Simulation summary

Q: What does r2SCAN+rVV10 give for TaNbCo6Al4 (space group I4/mmm, No. 139)?
A: The volume of the conventional unit cell is 288.9 Å³ and the number of formula units Z is 2.

Task: estimate the r2SCAN+rVV10 result for CsRbPtC2 (space group P-3m1, No. 164).
Answer: volume of the conventional unit cell 271.8 Å³, number of atoms in the cell 10 and volume per atom 27.18 Å³

Q: What does r²SCAN give for LiScAuSn (space group F-43m)?
A: The volume of the conventional unit cell is 295.8 Å³ and the number of atoms in the cell is 16.

Task: estimate the PET-OMAD-S (machine-learned potential) result for Be3CdZn3S7 (space group R3m, No. 160).
Answer: volume of the conventional unit cell (hexagonal axes) 744.3 Å³, number of formula units Z 3 and volume per atom 17.72 Å³

Task: estimate the PBEsol result for Sr4CaTe5 (space group I4/mmm).
Answer: volume of the conventional unit cell 702.4 Å³ and number of atoms in the cell 20

Task: estimate the LDA result for In4N2AsSb (space group P3m1).
Answer: volume of the conventional unit cell (8 atoms) 176.2 Å³

Q: What does PET-OMAD-S (machine-learned potential) give for NbW3 (space group R-3m, No. 166)?
A: The volume of the conventional unit cell (hexagonal axes) is 596.4 Å³ and the number of atoms in the cell is 36.

Q: What does HSE06 give for RaAc2O4 (space group Cmcm, No. 63)?
A: The volume of the conventional unit cell is 571.2 Å³ and the number of formula units Z is 4.

Q: What does PBEsol give for Sr2Bi2S5 (space group C2/m, No. 12)?
A: The volume of the conventional unit cell is 499.9 Å³ and the number of formula units Z is 2.

Q: What does HISS give for TiRhNi4 (space group F-43m, No. 216)?
A: The volume of the conventional unit cell is 277.3 Å³, the number of atoms in the cell is 24 and the volume per atom is 11.56 Å³.

Q: What does r2SCAN+rVV10 give for Cu4TiS4 (space group I-42m, No. 121)?
A: The volume of the conventional unit cell (18 atoms) is 305.1 Å³.

Q: What does MS1 give for Y2Zn4AlGa3 (space group C222, No. 21)?
A: The volume of the conventional unit cell is 357.4 Å³ and the number of formula units Z is 2.

Q: What does r²SCAN give for SnAs2O7 (space group P21/c)?
A: The volume of the conventional unit cell is 560.8 Å³ and the number of atoms in the cell is 40.

Task: estimate the GFN1-xTB (tight binding) result for InGa2N3 (space group Cmc21, No. 36).
Answer: volume of the conventional unit cell 339.7 Å³, number of formula units Z 4 and volume per atom 14.15 Å³

Q: What does r²SCAN give for BaSr2Ag3O6 (space group C2/m, No. 12)?
A: The volume of the conventional unit cell (Z = 2) is 371.6 Å³ and the volume per atom is 15.48 Å³.

Task: estimate the PBE result for Y5Ru2 (space group C2/c, No. 15).
Answer: volume of the conventional unit cell (Z = 4) 732.2 Å³ and volume per atom 26.15 Å³

Task: estimate the PBEsol result for InB4N3As2 (space group R3m).
Answer: volume of the conventional unit cell (hexagonal axes, Z = 3) 324.7 Å³

Task: estimate the SevenNet-l3i5 (machine-learned potential) result for ordered W0.75Mo0.25 (space group Ama2, No. 40).
Answer: volume of the conventional unit cell 260.7 Å³ and number of atoms in the cell 16

Task: estimate the r²SCAN result for Zr4AlSiN2 (space group P-6m2, No. 187).
Answer: volume of the conventional unit cell 127.4 Å³ and number of atoms in the cell 8

Task: estimate the PBE result for BaPb (space group P4/mmm).
Answer: volume of the conventional unit cell (Z = 1) 77.52 Å³ and volume per atom 38.76 Å³

Q: What does r²SCAN give for CaAl2As2 (space group P63/mmc, No. 194)?
A: The volume of the conventional unit cell is 232.2 Å³, the number of atoms in the cell is 10 and the volume per atom is 23.22 Å³.

Q: What does HSE06+D3 give for C8H6N2O2S4 (space group P-1, No. 2)?
A: The volume of the conventional unit cell is 280.5 Å³, the number of atoms in the cell is 22 and the volume per atom is 12.75 Å³.

Task: estimate the PBEsol result for NbFe2Au8 (space group C2/m, No. 12).
Answer: volume of the conventional unit cell 354.8 Å³ and number of atoms in the cell 22

Task: estimate the BLYP result for VFe (space group Pm-3m, No. 221) (remark: doubtful).
Answer: volume of the conventional unit cell 25.22 Å³, number of atoms in the cell 2 and volume per atom 12.61 Å³

Task: estimate the PET-OMat-S (machine-learned potential) result for TaVIr2 (space group I-4m2).
Answer: volume of the conventional unit cell 121.1 Å³, number of atoms in the cell 8 and volume per atom 15.14 Å³

Task: estimate the r²SCAN result for Fe2Zn (space group Immm).
Answer: volume of the conventional unit cell (6 atoms) 74.10 Å³

Task: estimate the r²SCAN result for ScIrAl (space group Pnma, No. 62).
Answer: volume of the conventional unit cell 204.2 Å³ and number of atoms in the cell 12

Q: What does r2SCAN+rVV10 give for BaHg2CdS4 (space group I222)?
A: The volume of the conventional unit cell is 419.8 Å³ and the number of atoms in the cell is 16.

Task: estimate the r2SCAN+rVV10 result for Ni3TiTe5 (space group P-1, No. 2).
Answer: volume of the conventional unit cell (Z = 8) 1587 Å³

Q: What does r2SCAN+D3(BJ) give for TaW4S9Te (space group R3m, No. 160)?
A: The volume of the conventional unit cell (hexagonal axes, Z = 3) is 845.5 Å³.

Q: What does MACE-MPA-0 (machine-learned potential) give for CSi3O8 (space group C2/m)?
A: The volume of the conventional unit cell (Z = 2) is 195.0 Å³.

Task: estimate the MACE-MPA-0 (machine-learned potential) result for MnFe2PdNi2 (space group P4mm, No. 99).
Answer: volume of the conventional unit cell (Z = 1) 76.14 Å³ and volume per atom 12.69 Å³